Simulation summary

compound; symmetry; theory; theoretical direct gap E_g^dir [eV]
Ba2Cu2CoO2S2; I4/mmm; DFT-HSE06; 2.36